| Crystal | Symmetry | Case | Theory | Remark | Result |
|---|---|---|---|---|---|
| RbKTcF6 | P-31c | - | r2SCAN | - | other spins edge below the valence band top 2.65 eV; other spins edge above the conduction band bottom 1.32 eV |
| BaMgO2 | P4/nmm | (100) surface, 7.8 Å film | HISS | - | surface electron affinity 0.95 eV |
| BaSc4Si5O17 | P21/m | - | r2SCAN | - | mean Bader basin volume (Ba) 23.7 Å³; mean Bader basin volume (Sc) 8.8 Å³; mean Bader basin volume (Si) 2.7 Å³; mean Bader basin volume (O) 14.9 Å³ |
| ScPdPtGa | F-43m | (100) surface, ending in half a plane of PdPt over ScGa | r2SCAN | - | outer atoms move out from slab middle (Pd) -0.19 Å; outer atoms move out from slab middle (Pt) -0.24 Å |
| Cu3Sc4O8 (21-31) surface | R-3m | - | r2SCAN | - | surface energy 1.06 J/m² |
| K2BaNpS4 | P2/m | - | r²SCAN+rVV10 | - | magnetisation 0.15 T |
| ThSe2I2 | P-1 | - | r²SCAN+rVV10 | - | mean Bader charge (Th) 2.17 e; mean Bader charge (Se) -0.51 e; mean Bader charge (I) -0.58 e |
| MgBeSn2As4 | I-4 | (103) surface | r²SCAN+rVV10 | may be polar | surface energy 0.90 J/m² |
| KGe2V3O9 | P6_3/mmc | - | r²SCAN+U | - | mean Bader charge (K) 0.89 e; mean Bader charge (Ge) 2.49 e; mean Bader charge (V) 1.96 e; mean Bader charge (O) -1.30 e |
| Al2Se5 | I4/m | +0.5% biaxial strain parallel to (001) | PET-MAD-S 1.6 (machine-learned potential) | - | energy relative to the unstrained cell 0.157 meV/atom; mean in-plane stress, positive in tension 0.196 GPa |
| BaLa3Mn4O12 | Pmm2 | - | HSE06 | - | theoretical gap of one spin 4.73 eV |
| Sr2Co2P2N | C2/m | - | r2SCAN | - | resistivity times mean free path along worst axis 224 ×10⁻¹⁶ Ω m² |
| tetragonal SrZrO3 | I4/mcm | Zr on Sr's site, in the growth that favours it most | r²SCAN with HSE06 band edges | further charges may be stable; The perfect crystal gains by a distortion that a defect or a carrier set off in another calculation, so it is probably unstable at 0 K, and these numbers are for the undistorted form | formation energy with Fermi level at valence band top (charge +2) -7.05 eV; formation energy with Fermi level at valence band top (charge +1) -2.54 eV; formation energy with Fermi level at valence band top (charge 0) 2.63 eV |
| Pm-3m ScAl3(110) on Fm-3m HfO2(110) | - | - | r²SCAN+rVV10 with HSE06 band edges | this method failed a lab check: a barrier's change between two metals on one substrate | electron barrier 1.03 eV; hole barrier 4.40 eV |
| La6GaTe5 | C2/m | - | r²SCAN+rVV10 | - | states at the Fermi level per eV per atom of its element (La 5d) 0.72; states at the Fermi level per eV per atom of its element (La 4f) 0.13; states at the Fermi level per eV per atom of its element (Ga 4s) 0.003; states at the Fermi level per eV per atom of its element (Ga 4p) 0.26; states at the Fermi level per eV per atom of its element (Te 5s) 0.003; states at the Fermi level per eV per atom of its element (Te 5p) 0.065 |
| NaRuF6 | R-3 | - | r2SCAN | - | hole mass (in the ab plane) 15 m_e; hole mass (along c) 16 m_e |
| orthorhombic MoGe2 | - | - | r2SCAN | - | electrons per atom (filled shells, Mo 4d) 5.5; band centre from the Fermi level (filled shells, Mo 4d) -2.46 eV; electrons per atom (filled shells, Ge 4s) 1.3; band centre from the Fermi level (filled shells, Ge 4s) -8.95 eV; electrons per atom (filled shells, Ge 4p) 2.6; band centre from the Fermi level (filled shells, Ge 4p) -3.92 eV |
| CaNa2Se2 | P-3m1 | - | HSE06 | doubtful: it includes the strain energy of another functional's geometry | formation energy -1.55 eV per atom |
| Sn(SCN)F | Pnma | - | r²SCAN+rVV10 | without LO-TO splitting | highest zone-center phonon frequency 2147 cm⁻¹ |
| YbNi2Ge | P6_3/mmc | - | r2SCAN | - | formation energy -0.51 eV per atom |
| NbW2Ir3 | P4/mmm | - | r2SCAN | - | elastic constant (C11) 645 GPa; elastic constant (C12) 118 GPa; elastic constant (C13) 211 GPa; elastic constant (C33) 578 GPa; elastic constant (C44) 199 GPa; elastic constant (C66) 89.9 GPa |
| IrCdTlH6 | P312 | - | r²SCAN shifted to the HSE06 gap + spin-orbit coupling | - | refractive index at long wavelengths 2.35; electronic permittivity 5.53; refractive index at 589 nm 2.49; birefringence at long wavelengths 0.048; birefringence at 589 nm 0.063; onset of direct absorption at 1 per μm 3.41 eV |
| Ac2CuCoO6 | C2/m | - | r²SCAN+U | - | energy above hull 0.0 meV/atom; density 9.16 g/cm³; formation energy with spin-orbit coupling -2.416 eV/atom |
| CaCoTa2N4 | Cmcm | - | r2SCAN | - | formation energy -1.09 eV per atom |
| Ni5Rh6Zn | Immm | - | r2SCAN | - | theoretical band gap 0.00 eV |
| La12Sc7Ga12SbO48 | R-3 | - | r2SCAN | - | density 5.74 g/cm³; energy above competing phases 18 meV/atom; cohesive energy 6.23 eV/atom |
| Lu2Cu2O5 | C2/m | - | HSE06 | - | density of states within about 0.4 eV of the Fermi level 0.174 states/eV per atom |
| MgAg2SiTe4 | I-4 | - | r²SCAN+rVV10 | - | theoretical smallest direct gap 1.328 eV |
| MoZn6 | C2/m | - | r2SCAN | - | density 8.09 g/cm³; energy above competing phases 136 meV/atom; cohesive energy 1.97 eV/atom; states at Fermi level 0.38 per eV per atom |
| Ag2O3 | Fdd2 | F on O's site, site 8a at 0 0 0.09, in equilibrium with the phases into which the crystal would decompose | r²SCAN with HSE06 band edges | further charges may be stable | formation energy with Fermi level at valence band top (charge +1) -1.14 eV; formation energy with Fermi level at valence band top (charge 0) 0.32 eV |
| Mn2CoRu | P4/mmm | - | r²SCAN + spin-orbit coupling | - | magnetic anisotropy constant 0.58 MJ/m³; magnetic anisotropy energy 0.060 meV per magnetic atom; magnetic anisotropy field 0.85 T; magnetic hardness parameter 0.50; bound on the energy product 573 kJ/m³; spin magnetisation 1.70 T |
| YSnF7 (100) surface | P2_1 | terminated by F over F and F, from the bulk band edges | HSE06 | - | surface electron affinity 4.48 eV |